First-principles data

When BaMo2O2(P2O7)2 in P21/c (at 300 K) is calculated with r2SCAN+U, the third-order anharmonic force in classically sampled thermal configurations as a percent of the harmonic force is 13.

When a Mg substitutional on La (Mg_La) in La2Si2O7 in P1 (1a site at (0.06, 0.53, 0.48)) is calculated with r2SCAN with HSE06 band edges (remark: further charges may be stable), the zero-phonon energy for electron capture at a centre of charge 0 is 4.99 eV, the lattice reorganization energy λ (e⁻ capture, initial q = 0) is 1.42 eV, the mean phonon energy ħω for electron capture at q = 0 is 73 meV, the Huang–Rhys factor (lower bound) for electron capture in the 0 charge state is 19.5, the classical CC-diagram barrier to nonradiative electron trapping by a defect of charge 0 is 2.25 eV and the luminescence band maximum for radiative capture of an electron by the defect with charge 0 is 3.57 eV.

When LiAcBiH in P3m1 is calculated with r²SCAN, the Li–H nearest-neighbor distance is 1.95 Å, the Ac–H nearest-neighbor distance is 2.69 Å and the Li–Bi nearest-neighbor distance is 2.70 Å.

We ran r2SCAN + SOC on holes in Zn2NF in Pna21 and found that its Seebeck coefficient S at T = 300 K and doping concentration 1e+18 cm⁻³ is 726 uV/K, its Seebeck coefficient S at T = 300 K and doping concentration 1e+19 cm⁻³ is 527 uV/K, its Seebeck coefficient S at T = 300 K and doping concentration 1e+20 cm⁻³ is 329 uV/K and its Seebeck coefficient S at T = 300 K and doping concentration 1e+21 cm⁻³ is 137 uV/K.

When Hg2CdS3 (110) in Cmc21 (Hg2S2-terminated, with HgCdS2 beneath, from the bulk band edges) is calculated with HSE, the surface IP is 5.63 eV.

When RuIrO4 in Cmmm is calculated with r²SCAN, the total magnetic moment per atom is 0.00 μB per atom.

We ran HSE on AgBiHfTiO6 in R3 and found that its calculated bandgap is 4.20 eV.

We ran r²SCAN on Hf3Ti3Al2 in Pmm2 (periodic 1/1 multilayer) and found that its mean separation ⟨d⟩ between hafnium and its 12 closest neighbors is 2.983 Å.